Computed values

formula; symmetry; functional; remark; compressional wave velocity [km s⁻¹]; sound velocity vT (shear mode) [km s⁻¹]; vm [km s⁻¹]; Debye temperature (ΘD) [K]; theoretical minimum κL [W/(m·K)]
Ca₂Ni₄RhSb₃; P4̄m2, no. 115; DFT-r2SCAN; metallic, and in good metals electrons carry most of the heat; 4.35; 1.89; 2.13; 240; 0.65